Calculated properties

| Crystal | Space group | Case | Theory | Size of cubic forces relative to harmonic forces in per cent for classical thermal motion | Four-phonon scattering as a percentage of all scattering of heat-carrying phonons | Percentage contribution of tunneling to thermal conductivity |
|---|---|---|---|---|---|---|
| KCrSnS4 | Pm | at 300 K | r²SCAN | 17 | 12 | 4 |